DFT results

- Mg9Si5 [P63/m], Zr substituting for Mg (11-fold site), 1 in 18: mBEEF density of states within about 0.4 eV of the Fermi level 0.236 states/eV per atom